Computed values

Mo2RhCo (P4/mmm) was studied in HSE06 hybrid DFT, where its unit cell volume (4 atoms) equals 53.41 Å³.
UCo (Fd-3m, #227) was studied in r2SCAN meta-GGA, where its unit cell volume (Z = 8) equals 236.8 Å³ and its volume per atom equals 14.80 Å³.
Within DFT (PBEsol), Ag2CdGeSeTe3 (Cm, #8) is found to have a unit cell volume (16 atoms) of 475.5 Å³ and a volume per atom of 29.72 Å³.
Within EAM (force field), Co2PdPtCu4 (P4mm, #99) is found to have a unit cell volume of 98.97 Å³ and a number of atoms in the cell of 8.